DFT results

Within r2SCAN, on the structure from r2SCAN, perrierite-type Sr4Ti5Si4O22 (C2/m) is found to have an electronic permittivity in r2SCAN of 3.99.